At the GGA-PBEsol level, lonsdaleite germanium shows a cell volume (4 atoms) of 91.79 Å³ and a volume per atom of 22.95 Å³.
According to r²SCAN+rVV10, GaGeTe (R-3m) has a cell volume (hexagonal axes) of 498.2 Å³ and a number of formula units Z of 6.
At the HSE level, InGa4P4As (Cm) shows a cell volume of 437.3 Å³ and a number of atoms in the cell of 20.
At the r²SCAN level, Na$_3$Ca$_4$(PO$_4$)$_3$(TeO$_3$) (P6$_3$, hexagonal) shows a cell volume (Z = 2) of 685.4 Å³.
At the r²SCAN level, BaYMg$_{17}$ (R3m, rhombohedral) shows a cell volume (hexagonal axes) of 1436 Å³ and a number of formula units Z of 3.
According to r²SCAN0, alpha-hafnium tetrafluoride has a cell volume (40 atoms) of 470.0 Å³.
According to r²SCAN50, CsYHgSe$_3$ (Cmcm, orthorhombic) has a cell volume (Z = 4) of 755.3 Å³.
According to r²SCAN, TlVO$_3$·H$_2$O (P2$_1$, monoclinic) has a cell volume of 226.4 Å³ and a number of atoms in the cell of 16.